Simulation summary

compound & symmetry & case & theory & result \\
\hline
NbAu$_{3}$ & No. 129 & - & PBEsol+DMFT & electronic heat capacity coefficient γ 9.348 mJ/(mol K²) \\
Sc$_{4}$Ni$_{3}$Cu$_{2}$ & No. 12 & - & r²SCAN & energy above hull 95 meV/atom; cohesive energy 4.50 eV/atom; states at Fermi level 0.70 per eV per atom; unenhanced Sommerfeld coefficient 14.85 mJ/(mol K²); density 5.67 g/cm³ \\
BaW$_{2}$O$_{6}$ & No. 12 & element: Ba & r2SCAN, harmonic & ratio of the lowest phonon gap's upper edge to its lower (1 if there is no gap) by r2SCAN 1.03; zero-point energy by r2SCAN 67.2 meV per atom; vibrational entropy at 298 K by r2SCAN 196.2 J/(mol K); mean frequency of Ba's vibrations by r2SCAN 93 cm⁻¹; mean force constant of Ba by r2SCAN 85 N/m; root-mean-square displacement of Ba along one axis at 0 K by r2SCAN 0.0393 Å \\
Mg$_{2}$Pd$_{5}$Te & No. 55 & - & r²SCAN & energy above hull 16 meV/atom; cohesive energy 3.83 eV/atom; states at Fermi level 0.44 per eV per atom; unenhanced Sommerfeld coefficient 8.24 mJ/(mol K²); density 9.07 g/cm³; formation energy with spin-orbit coupling -0.546 eV/atom \\